Simulation summary

DFT (r2SCAN) run on CuIr3La2Tl4 [P-4m2, No. 115] finished: density of electronic states g(E) within roughly 0.2 eV on either side of the Fermi level = 0.422 states/eV per atom
DD-RSH-CAM run on O4Rb2TbY [P-3m1, No. 164], rubidium vacancy (V_Rb) (remark: further charges may be stable; 4f levels left out) finished: transition level ε(0/-) measured from the VBM = 1.79 eV, transition level ε(0/-) measured down from the CBM = 5.13 eV